First-principles data

[r2SCAN] Zn3TeS2 in Cc, (010) surface, ending in ZnTeS over Zn, from the bulk band edges: surface EA = 3.74 eV
[r2SCAN] orthorhombic S₃SnSr (100) in Pnma, #62, terminated by S over Sr, from the bulk band edges: surface EA = 5.00 eV
[r2SCAN] orthorhombic LaO₁₂Y₇ (011) in I2₁2₁2₁, #24, terminated by O over LaO, from the bulk band edges: surface EA = 0.52 eV
[r2SCAN] orthorhombic AlNO₂Zn₂ (010) in Cmc2₁, #36, terminated by AlN over Zn₂O₂, from the bulk band edges: surface EA = 3.96 eV
[r2SCAN] BiI₂O₂Y, Se_I center (next to 1 Bi, 4 I, 4 O and 4 Y) in a sheet, on 1 of 8 sublattice sites (remark: doubtful): EA = 6.27 eV
[r2SCAN] triclinic CaO₅Sn₂ (010) in P1̄, #2, terminated by O over O and Ca, from the bulk band edges: surface EA = 4.20 eV
[LDA] CoAsS in Pca21, (010) surface, 11.0 Å film: surface EA = 4.79 eV
[r2SCAN] monoclinic MoO₆Sr₃ (001) in P2₁/c, #14, terminated by O over O and SrMo, from the bulk band edges: surface EA = 2.84 eV
[HSE06] Sr3Cu2O5 in Immm, (112) surface, ending in SrO over Cu, from the bulk band edges: surface EA = 1.30 eV
[HSE06] monoclinic Ca₄Nb₂O₉ (001) in P2₁/c, #14, terminated by a half layer of Ca over O, from the bulk band edges: surface EA = 0.08 eV
[r2SCAN] trigonal BaCa₂MgO₈Si₂ (101̄0) in P3̄, #147, terminated by a half layer of BaMg over O, from the bulk band edges: surface EA = -1.09 eV
[HSE06] tetragonal BaCo₂O₈V₂ (101) in I4₁/acd, #142, terminated by O (out of CoO₂) over CoO (out of CoO₂) and O, from the bulk band edges: surface EA = 3.02 eV
[HSE06] monoclinic C₁₀H₈CoN₂S₂ (111̄) in C2/c, #15, terminated by H (out of CoH) over C, N, H (out of CH), C, a half layer of C, H, C (out of CH), C, C₄H₄S₂, CN, H, Co (out of CoH) and CoH, from the bulk band edges: surface EA = 3.42 eV
[HSE06] orthorhombic InLa₃Te₆ (111) in Cmc2₁, #36, terminated by La over Te, from the bulk band edges: surface EA = 3.78 eV
[r2SCAN] monoclinic B₂Ba₂CdO₆ (201̄) in C2/m, #12, terminated by O over B, from the bulk band edges: surface EA = 2.27 eV
[HSE06] RbYO2 in R-3m, (10-11) surface, ending in half a plane of Rb over O, from the bulk band edges: surface EA = -1.42 eV